DFT results

When PtRh3V2 in Cmmm (+4.5% shear strain between [010] and [001]) is calculated with GGA-PBEsol, the density of states within about 0.2 eV of the Fermi level is 0.974 states/eV per atom, the energy relative to the unstrained cell is 12.58 meV/atom and the shear stress is 6.666 GPa.

We ran GGA-PBEsol on Zr3GeP in Cmcm and found that its density of states within about 0.2 eV of the Fermi level is 0.659 states/eV per atom, its shear modulus (Hill average) is 44.72 GPa, its Young's modulus (Hill average) is 119.5 GPa, its Poisson's ratio (Hill average) is 0.336, its longitudinal speed of sound in a polycrystal is 5.292 km/s and its transverse speed of sound in a polycrystal is 2.632 km/s.

We ran rMS-RPBEl on In4BSb5 in Imm2 and found that its density of states within about 0.2 eV of the Fermi level is 0.046 states/eV per atom.

When Hf2MnPd in Fm-3m is calculated with HSE, the density of states within about 0.2 eV of the Fermi level is 0.843 states/eV per atom, the mean Fermi velocity is 3.470 10⁵ m/s, the shear modulus (Hill average) is 68.35 GPa, the Young's modulus (Hill average) is 179.8 GPa, the elastic constant C11 is 251.4 GPa and the elastic constant C12 is 118.2 GPa.

We ran HSE on ordered LaMg0.5Cd0.5 in P4/mmm and found that its density of states within about 0.2 eV of the Fermi level is 0.855 states/eV per atom, its mean Fermi velocity is 3.262 10⁵ m/s, its shear modulus (Hill average) is 21.02 GPa, its Young's modulus (Hill average) is 53.34 GPa, its elastic constant C11 is 52.56 GPa and its elastic constant C12 is 30.40 GPa.

When FeCa4O5(100) surface in I4/m (7.3 Å film) is calculated with GGA-PBEsol, the density of states within about 0.2 eV of the Fermi level is 0.362 states/eV per atom, the spin polarisation near the Fermi level is -99.16 % and the largest spin moment on one atom is 3.342 μB.

When BiSr2F2(101) surface in I4/mmm (15.5 Å film) is calculated with HSE, the density of states within about 0.2 eV of the Fermi level is 0.078 states/eV per atom.

We ran r²SCAN on Co7Zr in P-6m2 (on the lattice of TiCo7) and found that its density of states within about 0.2 eV of the Fermi level is 0.877 states/eV per atom, its spin polarisation near the Fermi level is -68.81 %, its shear modulus (Hill average) is 25.57 GPa, its Young's modulus (Hill average) is 74.13 GPa, its elastic constant C11 is 292.3 GPa and its elastic constant C12 is 289.0 GPa.

We ran HISS on SiGe8C in R3m and found that its density of states within about 0.2 eV of the Fermi level is 0.035 states/eV per atom.

We ran AM05 on RuSc2Mg3 in P4/mmm and found that its density of states within about 0.2 eV of the Fermi level is 0.453 states/eV per atom.

We ran WC on Ru2WNbTa2(100) surface in Cmmm (6.7 Å film) and found that its density of states within about 0.2 eV of the Fermi level is 0.858 states/eV per atom.

When Ni2LaCaSi4 in Amm2 (at 2 GPa) is calculated with r²SCAN, the density of states within about 0.2 eV of the Fermi level is 0.392 states/eV per atom.

We ran HISS on SnCo4U in F-43m and found that its density of states within about 0.2 eV of the Fermi level is 0.476 states/eV per atom.

We ran LDA on Al5PtCo4 in P4/mmm and found that its density of states within about 0.2 eV of the Fermi level is 0.360 states/eV per atom.

We ran GGA-PBEsol on Y3PbB in Pm-3m and found that its density of states within about 0.2 eV of the Fermi level is 0.335 states/eV per atom.

When TiHf2Se4Te2 in C2/m is calculated with LDA, the density of states within about 0.2 eV of the Fermi level is 0.296 states/eV per atom.